Computed values

Task: estimate the MACE-MPA-0 (machine-learned potential) result for PbSi2Ge2O9 (space group Ama2, orthorhombic) (remark: doubtful: the cell and its end members may not have kept one structure).
Answer: formation energy referenced to the P-6c2 phases of PbSi4O9 and PbGe4O9 25.99 meV/atom